DFT results

With r2SCAN with HSE06 band edges, we obtain for a fluorine vacancy (VF) in LaSeF (space group P63/mmc, #194) (defect formation energy minimized over growth conditions) an E_form (EF at midgap) of -0.92 eV.
With r2SCAN with HSE06 band edges, we obtain for a zinc-on-scandium substitution (ZnSc) in spinel MgSc2Se4 (defect formation energy minimized over growth conditions) (remark: further charges may be stable) an E_form (EF at midgap) of 1.02 eV.
Calculations on Eu on Sb's site in InSbS3 (space group Pnma) (in the growth that favours it most) with r2SCAN+rVV10 with HSE06 band edges yield an E_form (EF at midgap) of 0.53 eV.
Calculations on a silicon-on-gallium substitution (SiGa) in langasite-type La3Ga5SnO14 (2d site at (1/3, 2/3, 0.47), at the chemical potential limit minimizing the defect formation energy) with r2SCAN with HSE06 band edges (remark: By its imaginary polar vibration the perfect crystal would distort at 0 K, and these numbers are for the undistorted form) yield an E_form (EF at midgap) of -1.00 eV.
Calculations on interstitial H in hexagonal La2O3 (space group P-3m1) (in the growth that favours it most) with r2SCAN with HSE06 band edges (remark: further charges may be stable) yield an E_form (EF at midgap) of 0.92 eV.
Calculations on Li on Pb's site in alpha-PbO (space group P4/nmm) (in the growth that favours it most) with r2SCAN+rVV10 with HSE06 band edges (remark: further charges may be stable) yield an E_form (EF at midgap) of 0.50 eV.
Calculations on an indium-on-cadmium substitution (InCd) in magnesium cadmium oxide MgCdO2 (space group Cm, #8) (2a position (0.51, 0, 0.51), optimal growth conditions for forming this defect) with r2SCAN with HSE06 band edges yield an E_form (EF at midgap) of -1.07 eV.
Calculations on a magnesium-on-copper substitution (MgCu) in Cu2CdGeTeSe3 (space group Cm, #8) (defect formation energy minimized over growth conditions) with r2SCAN+rVV10 with HSE06 band edges (remark: further charges may be stable) yield an E_form (EF at midgap) of 0.62 eV.
With r2SCAN+rVV10 with HSE06 band edges, we obtain for a tin-on-bismuth substitution (SnBi) in La3Au3Bi4 intermetallic (space group I-43d, #220) (defect formation energy minimized over growth conditions) an E_form (EF at midgap) of 0.01 eV.
Calculations on a silver vacancy (VAg) in C6H4Ag2N2O5 (space group P21/c, #14) (4e (0.02, 0.11, 0.47), μi from equilibrium with the host's decomposition phases) with r2SCAN+rVV10 with HSE06 band edges (remark: further charges may be stable) yield an E_form (EF at midgap) of 0.60 eV.
Calculations on a tellurium-on-antimony substitution (TeSb) in anti-Ruddlesden-Popper Ca4Sb2O (space group I4/mmm, #139) (defect formation energy minimized over growth conditions) with r2SCAN+rVV10 with HSE06 band edges (remark: further charges may be stable) yield an E_form (EF at midgap) of -0.38 eV.
Calculations on an yttrium-on-cadmium substitution (YCd) in silver cadmium indium sulfide AgCd2InS4 (space group I-42m, #121) (defect formation energy minimized over growth conditions) with r2SCAN+rVV10 with HSE06 band edges yield an E_form (EF at midgap) of 1.03 eV.
Calculations on an oxygen-on-phosphorus substitution (OP) in AgIn3P2Se2 (space group P-4m2, #115) (defect formation energy minimized over growth conditions) with r2SCAN+rVV10 with HSE06 band edges (remark: further charges may be stable) yield an E_form (EF at midgap) of 2.35 eV.
Calculations on a fluorine-on-sulfur substitution (FS) in CdInAsS (space group R3m, #160) (defect formation energy minimized over growth conditions) with r2SCAN+rVV10 with HSE06 band edges (remark: further charges may be stable) yield an E_form (EF at midgap) of 0.79 eV.
Calculations on a carbon-on-phosphorus substitution (CP) in CdSiAsP (space group Cc, #9) (defect formation energy minimized over growth conditions) with r2SCAN with HSE06 band edges yield an E_form (EF at midgap) of 1.89 eV.
Calculations on a fluorine-on-oxygen substitution (F_O) in zircon-type LuVO4 (space group I41/amd, #141) (defect formation energy minimized over growth conditions) with r2SCAN with HSE06 band edges (remark: further charges may be stable) yield an E_form (EF at midgap) of -0.02 eV.
Calculations on a native oxygen interstitial (O_i) in zircon-type HfSiO4 (defect formation energy minimized over growth conditions) with r2SCAN with HSE06 band edges (remark: further charges may be stable) yield an E_form (EF at midgap) of 2.86 eV.
With r2SCAN+rVV10 with HSE06 band edges, we obtain for an aluminum vacancy (VAl) in CdAlSbTe (space group R3m, #160) (defect formation energy minimized over growth conditions) (remark: further charges may be stable) an E_form (EF at midgap) of 2.19 eV.
Calculations on a selenium-on-arsenic substitution (SeAs) in sodium arsenide Na3As (space group P63/mmc, #194) (defect formation energy minimized over growth conditions) with r2SCAN with HSE06 band edges (remark: further charges may be stable) yield an E_form (EF at midgap) of -0.37 eV.
Calculations on a magnesium-on-indium substitution (MgIn) in indium gallium nitride In3GaN4 (space group Cm, #8) (2a site (0, 0, 0), in equilibrium with the host's decomposition products) with r2SCAN with HSE06 band edges yield an E_form (EF at midgap) of 1.21 eV.
With r2SCAN with HSE06 band edges, we obtain for Zn on Li's site in Li2Mg2(SO4)3 (space group Pbcn) (in the growth that favours it most) (remark: further charges may be stable) an E_form (EF at midgap) of 1.56 eV.
Calculations on a tellurium vacancy (VTe) in RhGeTe3 (space group R-3, #148) (defect formation energy minimized over growth conditions) with r2SCAN+rVV10 with HSE06 band edges yield an E_form (EF at midgap) of 1.97 eV.
Calculations on N on O's site in SrIn2O4 (space group Pnma) (site 4c at 0.29 0.25 0.83, in the growth that favours it most) with r2SCAN with HSE06 band edges yield an E_form (EF at midgap) of 2.68 eV.
With r2SCAN with HSE06 band edges, we obtain for interstitial Na in ZrO2 (space group Pca21) (in the growth that favours it most) (remark: further charges may be stable) an E_form (EF at midgap) of 1.91 eV.